Simulation summary

## FeSc₂NpO₈ in Cmmm
r2SCAN+U results
electron mass (along b): 34 m_e

## C8H12O2 in P21
r2SCAN+rVV10 results
electron mass (along b): 20 m_e
electron mass (at 9° from [101]): 22 m_e
electron mass (at 10° from [10−1]): 23 m_e

## Rb₂MnSe₂S in P1̄
r2SCAN+rVV10 results
electron mass (at 19° from [10−1]): 5.4 m_e
electron mass (at 5° from [101]): 9.1 m_e
electron mass (at 4° from the normal to the ac plane): 45 m_e

## CsZnTiOF₅ in Imma
r²SCAN results
electron mass (along a): 0.67 m_e
electron mass (along c): 35 m_e

## K₃Bi₂ScSe₆ in C2/m
r2SCAN+rVV10 results
electron mass (along a): 0.34 m_e
electron mass (along b): 0.35 m_e
electron mass (normal to the ab plane): 14 m_e

## SrCaPCl in P3m1
r2SCAN+rVV10 results
electron mass (in the ab plane): 0.63 m_e
electron mass (along c): 1.1 m_e

## Ba₄MgGe₂N₆ in Fddd
r²SCAN results
electron mass (along a): 0.41 m_e
electron mass (along c): 0.53 m_e
electron mass (along b): 0.77 m_e

## Zn₂CrV₃O₈ in R3̄
r2SCAN+U results
electron mass (in the ab plane): 8.3 m_e
electron mass (along c): 7.2 m_e

## RbKNa2Se2 in P4mm
r2SCAN+rVV10 results
electron mass (in the ab plane): 0.28 m_e
electron mass (along c): 0.27 m_e

## K₂PbHgF₆ in P4mm
r²SCAN results
electron mass (in the ab plane): 0.71 m_e
electron mass (along c): 0.88 m_e

## C₁₂H₁₀HgSe₂ in P2₁/c
r2SCAN+rVV10 results
electron mass (along b): 1.3 m_e
electron mass (along c): 2.7 m_e
electron mass (normal to the bc plane): 23 m_e

## Sr₂SnSe₅ in P2₁2₁2
r2SCAN+rVV10 results
electron mass (along a): 0.25 m_e
electron mass (along c): 0.53 m_e
electron mass (along b): 0.79 m_e

## SrNH in Pnma
r²SCAN results
electron mass (along c): 0.54 m_e
electron mass (along b): 0.70 m_e
electron mass (along a): 0.74 m_e

## C₄H₆Cl₄N₂Te in P1̄
r2SCAN+rVV10 results
electron mass (at 21° from [01−1]): 1.5 m_e
electron mass (at 14° from [1−1−1]): 1.9 m_e
electron mass (at 8° from a): 8.5 m_e

## Cs₂MnTiS₄ in Fddd
r2SCAN+rVV10 results
electron mass (along a): 1.2 m_e
electron mass (along b): 3.7 m_e

## MnGaNbO6 in P42nm
r2SCAN+U results
electron mass (in the ab plane): 0.84 m_e
electron mass (along c): 1.7 m_e